Formula; Symmetry; Method; ρλ figure of merit along the worst transport axis [×10⁻¹⁶ Ω m²]; Current spin polarisation P [%]
CoFe₂Sc₆; Immm, no. 71; r²SCAN; 44.6; 17